crystal & symmetry & system & functional & lattice thermal conductivity [W/(m·K)] & lattice contribution to thermal conductivity in the isotopically pure limit [W/(m·K)] & lattice contribution to the thermal conductivity with 100 nm grains [W/(m·K)] & lattice thermal diffusivity [mm²/s] & constant-volume heat capacity [MJ/(m³ K)] & heat-capacity-weighted anharmonic linewidth-to-frequency ratio in percent \\
\hline
Sr6CoRu2O12 & C2/m & at 600 K & r2SCAN+U & 1.7 & 1.7 & 1.5 & 0.60 & 2.85 & 7.6 \\